Simulation summary

NiAl (P6/mmm) / EAM (force field) / lowest optical phonon at the zone centre (negative if imaginary) -151.5 cm⁻¹
Rh3Si (I4/mcm) / PET-OMAD-S (machine-learned potential) / lowest optical phonon at the zone centre (negative if imaginary) 61.84 cm⁻¹
LaBi2O4Br (P4/mmm, No. 123) / GGA-PBEsol / lowest optical phonon at the zone centre (negative if imaginary) 53.36 cm⁻¹
K3AuI2 (I4/mmm, No. 139) / HSE / lowest optical phonon at the zone centre (negative if imaginary) 22.08 cm⁻¹